Calculated properties

Crystal, Space group, Theory, Optimal orientation-averaged n-type S²σ from a model fitted to full e-ph matrix elements [μW/(cm K²)]
Cd3BeS4, I-42m, "a model fitted to full electron-phonon transport (PBEsol, on bands fitted to HSE06's)", 3.8